Simulation summary

We ran r²SCAN on K2HAsO4·6H2O [No. 9] and found that its elastic constant C44 is 7.5 GPa, its elastic constant C55 is 8.0 GPa, its elastic constant C66 is 10.7 GPa, its elastic constant C15 is 1.6 GPa, its elastic constant C25 is -0.9 GPa and its elastic constant C35 is -0.5 GPa.
When Rb3BP2 [C2/c] is calculated with r2SCAN+rVV10 and r2SCAN, the dimensionless Fröhlich hole–phonon coupling constant is 5.04, the polaronic binding energy of a hole is 117 meV and the average LO phonon energy is 22 meV.
We ran r2SCAN+rVV10 on K2ErBiSe4 (potassium erbium bismuth selenide) [No. 10] (remark: 4f levels left out) and found that its distance to the convex hull is 2 meV/atom, its crystal density is 5.52 g/cc and its formation energy with SOC is -1.452 eV/atom.
When La2CuGe3 (lanthanum copper germanide) [No. 69] is calculated with r²SCAN, the plasma energy ħω_p is 2.56 eV, the RMS Fermi velocity is 4.24 ×10⁵ m/s, the bulk resistivity × electron mean free path is 34.2 ×10⁻¹⁶ Ω m², the ωp,min is 2.36 eV, the Drude plasma energy (maximum over directions) is 2.77 eV and the resistivity–mean free path product along the best axis is 30.7 ×10⁻¹⁶ Ω m².
We ran HSE06+SOC on holes in cristobalite-type BPO4 [I-4] and found that its Seebeck coefficient at 900 K and a carrier concentration of 1e+18 cm⁻³ is 917 μV/K, its Seebeck coefficient at 900 K and a carrier concentration of 1e+19 cm⁻³ is 718 μV/K, its Seebeck coefficient at 900 K and a carrier concentration of 1e+20 cm⁻³ is 520 μV/K and its Seebeck coefficient at 900 K and a carrier concentration of 1e+21 cm⁻³ is 321 μV/K.
We ran SevenNet-0 (machine-learned potential) on RbLiCdSe2 [I-4m2] and found that its heat of formation is -1.04 eV/atom.
When Ti4C2As [No. 63] is calculated with r²SCAN, the per-atom electron population of the occupied As(4p) states is 3.9 and the arsenic 4p band centre (filled states only, Fermi level at zero) is -4.15 eV.
When the Sr-In-Bi compound Sr2In3Bi3 [No. 47] is calculated with r2SCAN+rVV10, the calculated bandgap energy is 0.00 eV.
When KNO2 [No. 8] is calculated with r²SCAN, the bulk modulus of elasticity is 13.1 GPa.
When the Fe-Ni compound FeNi3 [No. 59] is calculated with r2SCAN+SOC, the net spin magnetization is 1.37 T. As measured, FeNi3 (Cu3Au type, Pm-3m) has a saturation magnetisation of 1.257 T (ordered, approximate).
When MoNi12Sb3 (molybdenum nickel antimonide) [No. 123] is calculated with r²SCAN, the N(EF) including spin-orbit coupling is 0.84 per eV per atom.
When Sr4Cu2N (strontium copper nitride) [No. 139] is calculated with GGA-PBEsol, the lowest Γ-point phonon frequency excluding acoustic modes (imaginary reported as negative) is 45.52 cm⁻¹.
We ran r2SCAN+rVV10 on MgSb2F12 [No. 2] (for T = 300 K) and found that its third- to second-order force ratio F3/F2 in percent at classical thermal displacements is 17, its percent 4-phonon contribution to τ⁻¹ of heat-carrying phonons is 18 and its wave-like tunneling share of κL in percent is 17.
We ran r2SCAN+rVV10 on CaMg5Sb4 [P-3m1] and found that its heat of formation is -0.68 eV/atom.
We ran r²SCAN on the Y-Sc-In compound YSc4In15 [No. 123] and found that its plasma energy ħω_p is 5.64 eV, its RMS Fermi velocity is 7.47 ×10⁵ m/s, its bulk resistivity × electron mean free path is 12.7 ×10⁻¹⁶ Ω m², its ωp,min is 5.61 eV, its Drude plasma energy (maximum over directions) is 5.71 eV and its resistivity–mean free path product along the best axis is 12.6 ×10⁻¹⁶ Ω m².
We ran r²SCAN on AgCuCdSiSe4 [No. 82] and found that its rms displacement of Si along one axis at 0 K is 4.9 pm, its rms displacement of Si along one axis at 300 K is 9.8 pm, its rms displacement of Cu along one axis at 0 K is 5.6 pm, its rms displacement of Cu along one axis at 300 K is 15.0 pm, its rms displacement of Se along one axis at 0 K is 4.5 pm and its rms displacement of Se along one axis at 300 K is 11.6 pm.